| formula | space group | functional | unit cell volume [Å³] | number of formula units Z |
|---|---|---|---|---|
| monoclinic scandium titanium carbide Sc₃Ti₃C₅ | Cm, #8 | GGA-PBEsol | 270.2 | 2 |